Calculated properties

vanadium cobalt boride VCoB [P-62m] / DFT (r2SCAN) / Curie temperature TC: 304 K / TMF: 417 K / Curie–Weiss temperature: 403 K / energy width of the spin-wave spectrum: 407 meV
KErO2 [R-3m], at 600 K / DFT (r2SCAN) / lattice thermal conductivity along the a axis: 5.8 W/m-K / phonon thermal conductivity along b: 5.8 W/m-K / lattice thermal conductivity κl in the c direction: 2.1 W/m-K
a-Fe61B34W5 / DFT (r2SCAN) (remark: a learned potential made the glass) / constant-volume specific heat (harmonic approximation, 500 K): 0.490 J g⁻¹ K⁻¹ / constant-volume specific heat (harmonic approximation, 600 K): 0.502 J g⁻¹ K⁻¹
cobalt palladium platinum oxide CoPdPt2O6 [Cmmm] / r2SCAN+U shifted to the HSE06 gap / computed absorption edge offset above Eg: 0.31 eV / photon energy at which the direct absorption coefficient reaches 10 μm⁻¹: 2.74 eV / α_dir(589 nm): 0.00 per μm / ideal solar cell efficiency for a 0.5 μm thick absorber with direct absorption only: 12.2 %
F2MnO6S2 [P-3] / r2SCAN+U+rVV10 / computed Eg^dir: 5.27 eV
barium mercury bromide BaHgBr6 [P2/m] / r2SCAN+rVV10 / V/N: 36.2 Å^3/atom
Ca-Y-Zn compound Ca2YZn3 [Cmmm] / DFT (r2SCAN) / V/N: 23.7 Å^3/atom
AuBa5Hf2O18ScSrTi2 [Imm2] / DFT (r2SCAN) / bulk modulus B: 163 GPa
As3GeSi2 [C2/m], C substituting for As, Wyckoff site 4i, x = 0.33, y = 0, z = 0.33 / r2SCAN+rVV10 with HSE06 band edges / ε(-/0) − Ev: 0.26 eV / Ec − ε(-/0): 0.99 eV
cesium sodium neptunium bromide CsNaNpBr6 [P-31c] / r2SCAN+rVV10 / effective valence band density of states (300 K): 1.6e+21 cm^-3 / valence-band separation Ev1 − Ev2 within the VBM spin channel: 0.00 eV / energy separation between the spin-up and spin-down valence-band maxima: 0.62 eV
cesium tin telluride Cs2SnTe4 [Pnma] / r2SCAN+rVV10 / normalized first moment of the occupied Te 5s projected density of states about the VBM: -10.37 eV / tellurium 5p occupation number per atom: 4.5 / normalized first moment of the occupied Te 5p projected density of states about the VBM: -1.73 eV
HfSi3 on HfO2 / DFT (r2SCAN) (remark: a learned potential made the glass) / work function Φ of the detached electrode: 4.19 eV / unrelaxed W_sep: 1.74 J m-2
Zr-Mo-Al compound ZrMo2Al4 [I4/mmm] / DFT (r2SCAN) / heat of formation: -0.41 eV per atom
chalcopyrite AlCuSe2 [I-42d], 600 K / DFT (r2SCAN) / lattice thermal conductivity along the a axis: 2.4 W/m-K / phonon thermal conductivity along b: 2.4 W/m-K / lattice thermal conductivity κl in the c direction: 2.7 W/m-K
Mn-Co compound MnCo [Pm-3m] / r2SCAN+SOC / magnetic moment: 2.04 μ_B/atom
C14H14N2Na2O5 [Pc] / r2SCAN+rVV10 / band gap pressure coefficient: -90.8 meV/GPa / computed derivative of the band gap with respect to ln V: 1.62 eV / computed slope of the minimum direct gap vs. ln(V/V0): 1.62 eV / bulk modulus: 17.9 GPa